Q: What does r2SCAN+rVV10 give for molybdenum dioxide (100) [P4_2/mnm] grown on SrSi6N8(010) [Imm2]?
A: The shortest interatomic distance across the interface is 1.60 Å and the interface dipole potential is 1.94 eV.

Q: What does r2SCAN+rVV10 give for niobium phosphide (001) [I4_1md] grown on TiAlN2(001) [P4/mmm] [rock salt (100)]?
A: The shortest interatomic distance across the interface is 2.52 Å and the work function difference (NbP minus TiAlN2) is 2.73 eV.

Q: What does r2SCAN+rVV10 give for Ba3SnO(100) [Pm-3m] grown on zinc tin arsenide (100) [I-42d]?
A: The shortest interatomic distance across the interface is 3.14 Å and the interface dipole potential is -2.25 eV.

Q: What does r2SCAN+rVV10 give for cobalt monoboride (110) [Pnma] grown on calcium pyrovanadate (001) [P-1]?
A: The shortest interatomic distance across the interface is 1.38 Å and the interface dipole potential is -0.17 eV.

Task: estimate the r2SCAN+rVV10 result for titanium disilicide (021) [Cmcm] grown on Bi2GeTe4(0001) [R-3m].
Answer: shortest interatomic distance across the interface 2.69 Å and interface dipole potential 0.333 eV

Q: What does r2SCAN+rVV10 give for Im-3m Ta(110) on F-43m GaN(110)?
A: The shortest interatomic distance across the interface is 2.29 Å and the interface dipole potential is 1.07 eV.

Task: estimate the r2SCAN+rVV10 result for disilicon dinitride oxide (100) [Cmc2_1] grown on Mg2PN3(100) [Cmc2_1].
Answer: shortest interatomic distance across the interface 1.89 Å

Q: What does r2SCAN+rVV10 give for calcium pyroniobate (110) [Fd-3m] grown on BiAlO3(11-20) [R3c]?
A: The shortest interatomic distance across the interface is 1.95 Å.

Task: estimate the r2SCAN+rVV10 result for SrTl(110) [Pm-3m] grown on BaZrN2(001) [P4/nmm].
Answer: shortest interatomic distance across the interface 2.54 Å and interface dipole potential 1.89 eV

Task: estimate the r2SCAN+rVV10 result for diplatinum silicide (112) [I4/mmm] grown on boron phosphide (110) [F-43m].
Answer: shortest interatomic distance across the interface 2.25 Å and interface dipole potential 0.206 eV

Task: estimate the r2SCAN+rVV10 result for Co2MnAl(111) [Fm-3m] grown on SrGa2Te4(010) [Cccm].
Answer: shortest interatomic distance across the interface 2.50 Å and interface dipole potential 1.02 eV

Task: estimate the r2SCAN+rVV10 result for lanthanum dihydride (111) [Fm-3m] grown on thallium indium disulfide (0001) [P6_3/mmc].
Answer: shortest interatomic distance across the interface 2.84 Å and interface dipole potential -0.40 eV